Simulation summary

[r2SCAN+rVV10] Tl2ReI2Cl4 (No. 12): total magnetic moment per atom = 0.00 Bohr magnetons per atom
[r²SCAN] NbMo2Ge2 (No. 127): total magnetic moment per atom = 0.00 Bohr magnetons per atom
[r2SCAN+rVV10] vanadium monoantimonide (No. 51): total magnetic moment per atom = 0.05 Bohr magnetons per atom
[PBEsol] VGa12 (Im-3): total magnetic moment per atom = 0.04 Bohr magnetons per atom
[r2SCAN+U] RaCr2O6 (No. 63) (remark: the magnetic order is undecided): total magnetic moment per atom = 0.22 Bohr magnetons per atom
[r²SCAN] CaTaVIr2 (I-4m2): total magnetic moment per atom = 0.00 Bohr magnetons per atom
[WC] K2MnGeF6 (No. 148), +1% biaxial strain in the (0001) plane: total magnetic moment per atom = 0.50 Bohr magnetons per atom
[r²SCAN] HfZrFe2 (No. 225): total magnetic moment per atom = 0.00 Bohr magnetons per atom
[r²SCAN] Zr6CuO (P-1): total magnetic moment per atom = 0.00 Bohr magnetons per atom
[HSE06] Mn3GeO8 (No. 6): total magnetic moment per atom = 0.25 Bohr magnetons per atom
[r²SCAN] Fe7TaO12 (Cc): total magnetic moment per atom = 0.00 Bohr magnetons per atom
[r²SCAN] VNi (No. 221): total magnetic moment per atom = 1.22 Bohr magnetons per atom
[r²SCAN] UAm2N4 (No. 55): total magnetic moment per atom = 1.71 Bohr magnetons per atom
[r2SCAN+U] Li2FeTeO6 (No. 1): total magnetic moment per atom = 0.00 Bohr magnetons per atom
[SCAN] CaCr2As2 (No. 164) (remark: not the ground state): total magnetic moment per atom = 1.60 Bohr magnetons per atom
[HSE06+D3] trichromium dicarbide (No. 62) (remark: in its own antiferromagnetic order): total magnetic moment per atom = 0.00 Bohr magnetons per atom
[r²SCAN] Cs2SiO2F2 (No. 62): total magnetic moment per atom = 0.00 Bohr magnetons per atom
[r²SCAN] Ni3Ag (No. 25): total magnetic moment per atom = 0.52 Bohr magnetons per atom
[r2SCAN+rVV10] RbLiUSe3 (No. 63): total magnetic moment per atom = 0.00 Bohr magnetons per atom
[vdW-DF-C09] sodium nickel dioxide (No. 14): total magnetic moment per atom = 0.25 Bohr magnetons per atom
[r²SCAN] KSr2PuO6 (No. 14): total magnetic moment per atom = 0.10 Bohr magnetons per atom
[LAK] VNbO4 (No. 119): total magnetic moment per atom = 0.33 Bohr magnetons per atom
[r²SCAN] UFeAl2 (No. 63): total magnetic moment per atom = 0.47 Bohr magnetons per atom
[LDA] LaOs (No. 194): total magnetic moment per atom = 0.00 Bohr magnetons per atom